| crystal | symmetry | functional | result |
|---|---|---|---|
| cubic Al3Mn8Zn5 | Pm-3m, No. 221 | DFT-r2SCAN | cell volume V 227.7 Å³; number of atoms in the cell 16 |
| hexagonal CoNbS6Zr2 | P6_322, No. 182 | DFT-r2SCAN | unit-cell volume (20 atoms) 378.4 Å³ |
| monoclinic MoTe2 | P2_1/m, No. 11 | vdW-DF3-opt2 | cell volume V 304.6 Å³; number of atoms in the cell 12 |
| W2NiAl3 | R-3m | MS-B86bl | unit cell volume (hexagonal axes) 246.3 Å³; number of atoms in the cell 18 |